Simulation summary

BaBi2Mo4O16 (space group C2/c), at 300 K
functional: r2SCAN meta-GGA
a-axis lattice thermal conductivity of a single 100 nm grain: 1.2 W/(m K)
lattice thermal conductivity κ_L of an individual 100 nm crystallite along the b axis: 1.1 W/(m K)
intragranular κ_lat along the c axis (grain size 100 nm): 0.82 W/(m K)

YCaSr₂Te₄ (space group P2/m, monoclinic)
functional: r²SCAN+rVV10
atomic volume: 33.2 Å3/atom